Calculated properties

| Compound | Space group | Functional | Average volume per atom [Å^3/atom] |
|---|---|---|---|
| TlSrBr3 | R3c | r²SCAN | 39.2 |